Computed values

Calculations on CsLi2AsBr6 (R-3) with r²SCAN+D3(BJ) yield an average volume per atom of 33 Å³ per atom. With r2SCAN meta-GGA, we obtain for Li2ZrP2 (P-3m1) a lowest ω_opt(Γ) (< 0 if imaginary) of 161.9 cm^-1. With r²SCAN+U+rVV10 shifted to the HSE06 gap, we obtain for MnBr2·2H2O (C2/m) a direct-transition absorption onset at α = 1 × 10⁴ cm⁻¹ of 5.22 eV, a calculated offset of the absorption onset above the band gap of 0.38 eV, a direct-transition absorption onset at α = 10 × 10⁴ cm⁻¹ of 6.02 eV, a linear absorption coefficient (direct transitions, 589 nm) of 0.00 per μm and a photovoltaic efficiency limit of a 0.5 μm film from direct optical transitions of 0.0 %. With r2SCAN meta-GGA, we obtain for Ta2WBe2 (P4/mbm) a volume-specific absorption cross-section σ_abs/V of a small sphere in H₂O (400–700 nm) of 13 μm²/μm³ and a volume-specific absorption cross-section σ_abs/V of a small sphere in H₂O (700–1350 nm) of 5.4 μm²/μm³. With r²SCAN+rVV10, we obtain for C (carbon) (R-3m) (remark: has imaginary modes) a maximum imaginary frequency in the phonon spectrum (given as negative) of -34 cm^-1 and an ω_max of 1644 cm^-1. Calculations on Na3PaNp2Se6 (C2/m) with r²SCAN+rVV10 yield an energy above the convex hull of 17 meV per atom, an E_coh per atom of 4.67 eV per atom, a mass per unit volume of 6.58 g/cc and a ΔE_f with SOC of -1.614 eV per atom. Calculations on Na4WO5 (P-1) with r²SCAN+rVV10 yield a bulk modulus B_0 of 74 GPa. With HSE06+SOC, we obtain for free holes in Zn3Ti2O7 (Cmc2_1) an absolute Seebeck coefficient S(T = 600 K) at doping level N = 1e+18 cm⁻³ of 841 μV/K, an absolute Seebeck coefficient S(T = 600 K) at doping level N = 1e+19 cm⁻³ of 643 μV/K, an absolute Seebeck coefficient S(T = 600 K) at doping level N = 1e+20 cm⁻³ of 445 μV/K and an absolute Seebeck coefficient S(T = 600 K) at doping level N = 1e+21 cm⁻³ of 257 μV/K. With r2SCAN meta-GGA, we obtain for 193Ir Mössbauer spectroscopy of La2Ni3IrP4 (P-4m2) an Ir isomer shift relative to Ir metal of -0.52 mm/s. With r2SCAN meta-GGA, we obtain for CaCuScSe3 (P2_1/m) an average volume per atom of 22 Å³ per atom. Calculations on Ba2SnSe2S2 (P2_1/m) with r2SCAN meta-GGA yield an average volume per atom of 32 Å³ per atom. Calculations on full-Heusler MnFe2Si ([001] axis strained uniaxially by +1.5%) with DFT-LDA yield a DOS near E_F (about ±0.2 eV) of 1.004 states/eV per atom, an average band velocity magnitude at E_F of 1.331 10⁵ m/s, an electron spin polarization in an energy window around E_F of 94.93 % and a highest spin moment of any atom of 2.265 Bohr magnetons.